r2SCANh predicts that La2TiO4S in P4/nmm has a volume of the conventional unit cell (16 atoms) of 247.5 Å³.

r2SCAN+rVV10 gives monoclinic Cd₂Zn₂TeSe₃ in C2, no. 5 a volume of the conventional unit cell of 425.8 Å³ and a number of formula units Z of 2.

r2SCAN+rVV10 gives triclinic C₁₀H₈FNO₂S in P-1, no. 2 a volume of the conventional unit cell (Z = 2) of 462.3 Å³.

r2SCAN+rVV10 gives BaCaSe2 in R3m a volume of the conventional unit cell (hexagonal axes, 12 atoms) of 366.4 Å³ and a volume per atom of 30.53 Å³.

DFT (PBEsol) predicts that cubic BaCu₂ in Fd-3m, no. 227 has a volume of the conventional unit cell (24 atoms) of 477.9 Å³.

DFT (PBEsol) predicts that monoclinic Ga₂AlP₂Sb in Cm, no. 8 has a volume of the conventional unit cell (12 atoms) of 273.0 Å³.

DFT (r2SCAN) gives tetragonal CsAgBr₂I in I4/mmm, no. 139 a volume of the conventional unit cell of 693.6 Å³, a number of formula units Z of 4 and a volume per atom of 34.68 Å³.

DFT (r2SCAN) gives rhombohedral Hf₃ZrN₃ in R3m, no. 160 a volume of the conventional unit cell (hexagonal axes, Z = 3) of 281.4 Å³.

r2SCAN+rVV10 gives tetragonal Mg₄ReIn₈Sn₃As₁₆ in I-4m2, no. 119 a volume of the conventional unit cell (Z = 2) of 1750 Å³.

r2SCAN+rVV10 predicts that orthorhombic Na₂LiInSb₂ in Ibam, no. 72 has a volume of the conventional unit cell of 643.7 Å³, a number of atoms in the cell of 24 and a volume per atom of 26.82 Å³.

DFT (r2SCAN) predicts that trigonal Y₂GaBr in P-3m1, no. 164 has a volume of the conventional unit cell of 110.2 Å³ and a number of formula units Z of 1.

DFT (r2SCAN) predicts that tetragonal Bi₂ZnO₆ in P4₂/mnm, no. 136 has a volume of the conventional unit cell of 230.4 Å³ and a number of formula units Z of 2.

r2SCAN+rVV10 gives rhombohedral Ge₃Te₄ in R-3m, no. 166 a volume of the conventional unit cell (hexagonal axes, Z = 3) of 572.2 Å³ and a volume per atom of 27.25 Å³.

HSE12 gives SrCaMg4Al2Sn2 in Amm2 a volume of the conventional unit cell (20 atoms) of 519.6 Å³.

DFT (PBEsol) predicts that cubic boron arsenide has a volume of the conventional unit cell (8 atoms) of 109.3 Å³.

vdW-DF2 gives orthorhombic Sc₄InN₅ in Immm, no. 71 a volume of the conventional unit cell (20 atoms) of 248.0 Å³.